Simulation summary

Task: estimate the r²SCAN result for K5AgP2 in P63/mmc, hexagonal.
Answer: total magnetic moment per atom 0.0 μB/atom

Q: What does HSEsol give for LaTiSbO6 in P-1?
A: The E_f is -2.8 eV atom⁻¹.

Task: estimate the r²SCAN result for CuIn3P2S2 in P-4m2.
Answer: volumetric mass density 4.73 g/cm^3, E_compound − E_competing phases 15 meV atom⁻¹ and E_coh 3.46 eV atom⁻¹

Q: What does r2SCAN+rVV10 give for UZr2S6 in P-31m, trigonal?
A: The E above hull is 50 meV atom⁻¹, the E_coh is 5.79 eV atom⁻¹, the volumetric mass density is 4.64 g/cm^3 and the formation energy with SOC is -1.751 eV atom⁻¹.